Calculated properties

Task: estimate the r2SCAN+rVV10 result for KTlCO3 [C2/m].
Answer: net moment 0.00 μB/formula unit